Calculated properties

orthorhombic KTlCu2Cl4 (I222, orthorhombic) by MACE-MPA-0 (machine-learned potential) → unit-cell volume 472.3 Å³, number of atoms in the cell 16
orthorhombic CrAsO4 (Imma, orthorhombic) by r²SCAN+U → unit-cell volume (Z = 12) 920.9 Å³
RuB (P-6m2) by HSE → unit-cell volume 19.72 Å³, number of atoms in the cell 2, volume per atom 9.861 Å³
rock-salt SnSe (Fm-3m, cubic) by MACE-MPA-0 (machine-learned potential) → unit-cell volume (8 atoms) 221.0 Å³, volume per atom 27.62 Å³
HfTiAu2 (P4mm) by r²SCAN+D3(BJ)-ATM → unit-cell volume 71.67 Å³, number of formula units Z 1
cubic perovskite CsHgF3 by GGA-PBEsol → unit-cell volume (5 atoms) 97.26 Å³, volume per atom 19.45 Å³
monoclinic Eu2O2(SO4) (C2/c, monoclinic) by r²SCAN → unit-cell volume (Z = 4) 447.8 Å³
tetragonal XeF2 (I4/mmm, tetragonal) by r²SCAN+D3(BJ) → unit-cell volume (Z = 2) 125.3 Å³, volume per atom 20.88 Å³
trigonal MgCdSSe (P3m1, trigonal) by PET-OMat-S (machine-learned potential) → unit-cell volume 106.0 Å³, number of atoms in the cell 4
alpha-NbPd3 by rev-vdW-DF2 → unit-cell volume 123.2 Å³, number of formula units Z 2
hexagonal Fe4AuGeC2 (P-6m2, hexagonal) by DFT-LDA → unit-cell volume 84.03 Å³, number of formula units Z 1, volume per atom 10.50 Å³
Ba2SrV6O15 (C2) by PBE+U → unit-cell volume (Z = 2) 604.3 Å³, volume per atom 12.59 Å³
CsHg2PuCl8 (P-1) by r²SCAN+rVV10 → unit-cell volume 365.6 Å³, number of atoms in the cell 12
rhombohedral CaGdPTe (R3m, rhombohedral) by HSE → unit-cell volume (hexagonal axes) 333.1 Å³, number of formula units Z 3, volume per atom 27.76 Å³
rock-salt ZrN (Fm-3m, cubic) by AM05 → unit-cell volume (8 atoms) 94.18 Å³
monoclinic HgTe2O5 (P21, monoclinic) by r²SCAN+rVV10 → unit-cell volume (16 atoms) 251.0 Å³
Na2LiSc6Nb3N12 (Fmm2) by r²SCAN+D3(BJ) → unit-cell volume (Z = 4) 1072 Å³
monoclinic Hf3SnO8 (P2, monoclinic) by r²SCAN → unit-cell volume 145.9 Å³, number of atoms in the cell 12, volume per atom 12.16 Å³
rhombohedral TiScBr6 (R-3, rhombohedral) by GGA-PBEsol → unit-cell volume (hexagonal axes, 24 atoms) 644.6 Å³
tetragonal Pt5ZnAs (P4/mmm, tetragonal) by r²SCAN → unit-cell volume 109.6 Å³, number of formula units Z 1
inverse Heusler Mn2CoSi (F-43m, cubic) by GGA-PBEsol → unit-cell volume 172.5 Å³, number of formula units Z 4
tetragonal SiSe2 (I-42d, tetragonal) by MS2 → unit-cell volume (Z = 4) 318.1 Å³
orthorhombic CsCuAmSe3 (Cmcm, orthorhombic) by r²SCAN+rVV10 → unit-cell volume (24 atoms) 695.5 Å³, volume per atom 28.98 Å³
orthorhombic Ag4Zn2InGa (Cmmm, orthorhombic) by HSE → unit-cell volume 278.8 Å³, number of formula units Z 2, volume per atom 17.42 Å³
hexagonal NbMnSi (P-62m, hexagonal) by GGA-PBEsol → unit-cell volume 120.5 Å³, number of atoms in the cell 9
triclinic MgGa2SeSTe2 (P1, triclinic) by MACE-MPA-0 (machine-learned potential) → unit-cell volume 203.8 Å³, number of formula units Z 1
cubic ZrAuCuAl (F-43m, cubic) by DFT-LDA → unit-cell volume (16 atoms) 254.6 Å³
H2TaNbO6 (R3) by SevenNet-0 (machine-learned potential) → unit-cell volume (hexagonal axes) 275.3 Å³, number of formula units Z 3
monoclinic FrTi3O6 (P21/m, monoclinic) by r²SCAN → unit-cell volume (Z = 4) 614.4 Å³, volume per atom 15.36 Å³
AlB2-type TiB2 (P6/mmm) by SCAN → unit-cell volume (Z = 1) 25.49 Å³
TcPt3B (P3m1) by r²SCAN → unit-cell volume (Z = 1) 67.25 Å³
tetragonal Hf8Cu5Pb2 (P4/mmm, tetragonal) by r²SCAN → unit-cell volume (Z = 1) 293.4 Å³